DFT results

BaO$_{6}$SnTe [P312, no. 149] / r2SCAN meta-GGA / isochoric specific heat at 298 K: 0.351 J/(g K)
MgAl10O16 [R3m] / r2SCAN meta-GGA / isochoric specific heat at 298 K: 0.780 J/(g K)
Ge$_{2}$O$_{7}$Sr$_{3}$ [I4/mmm, no. 139] / r2SCAN meta-GGA / isochoric specific heat at 298 K: 0.462 J/(g K)
Ge$_{2}$N$_{2}$O [Imm2, no. 44] / r2SCAN meta-GGA / isochoric specific heat at 298 K: 0.439 J/(g K)
Ca$_{2}$O$_{3}$Zn [Cmc2$_{1}$, no. 36] / r2SCAN meta-GGA / isochoric specific heat at 298 K: 0.638 J/(g K)
Cl$_{6}$HfKLi [P$\bar{3}$1c, no. 163] / r2SCAN+rVV10 / isochoric specific heat at 298 K: 0.481 J/(g K)
Sr2Pd3O8 [R-3m] / r2SCAN meta-GGA / isochoric specific heat at 298 K: 0.395 J/(g K)
FeRbS$_{2}$ [C2/c, no. 15] / r2SCAN+rVV10 / isochoric specific heat at 298 K: 0.445 J/(g K)